Simulation summary

Ni5GeSi (P63cm) by r²SCAN → conventional cell volume 467.9 Å³, number of atoms in the cell 42
ZnMgGeO4 (Cmc21) by rigid-ion Morse (force field) → conventional cell volume 269.0 Å³, number of atoms in the cell 28, volume per atom 9.606 Å³
GaInAsSb (R3m) by MACE-MPA-0 (machine-learned potential) → conventional cell volume (hexagonal axes) 362.1 Å³, number of formula units Z 3
Ni8RhTa2 (C2/m) by MACE-MPA-0 (machine-learned potential) → conventional cell volume 272.1 Å³, number of formula units Z 2
Zn2AuHf (F-43m) by rSCAN → conventional cell volume 265.3 Å³, number of atoms in the cell 16
SiSSe (P2221) by MACE-MPA-0+D3(BJ) (machine-learned potential) → conventional cell volume 139.6 Å³, number of atoms in the cell 6
Zn3CdHg4Mg8S16 (I-4m2) by r2SCANh → conventional cell volume (64 atoms) 1463 Å³, volume per atom 22.86 Å³
GdSb2O4Br (P21/c) by r2SCAN+rVV10 → conventional cell volume 555.2 Å³, number of formula units Z 4